Co2Ni2Cu [P-3m1] / DFT (PBEsol) / cell volume V (Z = 1): 52.73 Å³
La3Pt5 [P-62m] / r2SCAN meta-GGA / cell volume V (Z = 1): 180.1 Å³ / volume per atom: 22.51 Å³
ordered Ge0.125Si0.875 [P-4m2] / r2SCAN meta-GGA / cell volume V (8 atoms): 163.2 Å³
MgInGaSiO6 [R3] / BEEF-vdW / cell volume V (hexagonal axes): 308.2 Å³ / number of atoms in the cell: 30
gallium orthotantalate [P21212] / r2SCAN meta-GGA / cell volume V: 128.9 Å³ / number of formula units Z: 2
Zr6IrBiSb [P-62c] / PET-OMat-S (machine-learned potential) / cell volume V (Z = 2): 403.7 Å³
ErPdPt2 [P4/mmm] / DFT (PBE) / cell volume V (Z = 1): 68.88 Å³ / volume per atom: 17.22 Å³
stannite Cu2ZnGeS4 [I-42m] / r2SCAN meta-GGA / cell volume V: 296.3 Å³ / number of formula units Z: 2
Li2SiSe2S [Cc] / DFT (PBEsol) / cell volume V: 511.5 Å³ / number of formula units Z: 4
PbCdS2 [P-6m2] / rev-vdW-DF2 / cell volume V: 251.6 Å³ / number of formula units Z: 2
Be2VN3 [Cmc21] / r2SCAN meta-GGA / cell volume V: 207.4 Å³ / number of formula units Z: 4
Y2Sc2AlN5 [Cm] / PET-OMat-S (machine-learned potential) / cell volume V (20 atoms): 249.6 Å³ / volume per atom: 12.48 Å³
LuY2P3 [P-3m1] / r2SCAN meta-GGA / cell volume V: 133.7 Å³ / number of formula units Z: 1 / volume per atom: 22.29 Å³
NaYbSe2 [P63/mmc] / DFT (PBEsol) / cell volume V (8 atoms): 195.6 Å³
NbW3 [Immm] / OFR2 / cell volume V: 258.3 Å³ / number of formula units Z: 4
ordered CdSiP0.5SbAs0.5 [C2] / HISS+SOC / cell volume V (16 atoms): 412.9 Å³ / volume per atom: 25.80 Å³
Mo3PtS7Te [Pm] / r2SCAN+D3(BJ) / cell volume V (Z = 1): 237.8 Å³ / volume per atom: 19.81 Å³
CoMoGe2 [P21] / PET-OMAD-S (machine-learned potential) / cell volume V (Z = 2): 110.0 Å³
CoS2 [Pa-3] / MACE-MPA-0 (machine-learned potential) / cell volume V (Z = 4): 162.6 Å³
Hf2SeS3 [P-3m1] / PBE+D3(BJ) / cell volume V: 268.6 Å³ / number of atoms in the cell: 12 / volume per atom: 22.38 Å³
AgInS2O8 [C2/m] / DFT (PBEsol) / cell volume V (24 atoms): 329.2 Å³
KBaInP2 [P-4m2] / DFT (PBEsol) / cell volume V (Z = 1): 187.7 Å³ / volume per atom: 37.54 Å³
SrZnNF [P2/c] / r2SCAN meta-GGA / cell volume V (8 atoms): 144.5 Å³
SnPt2S3Se3 [P3m1] / HSE06+D3 / cell volume V: 192.1 Å³ / number of atoms in the cell: 9
Mg4ZnSe5 [R3m] / DFT-LDA / cell volume V (hexagonal axes): 750.8 Å³ / number of formula units Z: 3 / volume per atom: 25.03 Å³
Mg2Ga3 [R-3m] / PET-OMat-S (machine-learned potential) / cell volume V (hexagonal axes, Z = 3): 295.2 Å³
TiTaH7As4O18 [P1] / r2SCAN meta-GGA / cell volume V (Z = 1): 341.3 Å³ / volume per atom: 11.01 Å³
iron palladium [Pm-3m] / DFT (PBEsol) (remark: not the ground state) / cell volume V (Z = 1): 27.19 Å³
PbSi7 [R3] / PET-OMAD-S (machine-learned potential) / cell volume V (hexagonal axes): 470.2 Å³ / number of atoms in the cell: 24 / volume per atom: 19.59 Å³
triplatinum tetroxide [Pm-3n] / SevenNet-0 (machine-learned potential) / cell volume V: 181.6 Å³ / number of formula units Z: 2
MgIn2Se4 [R3m] / HSE06+D3 / cell volume V (hexagonal axes, Z = 3): 546.0 Å³ / volume per atom: 26.00 Å³
Cs2PtH4 [I4/mmm] / r2SCAN meta-GGA / cell volume V (Z = 2): 340.2 Å³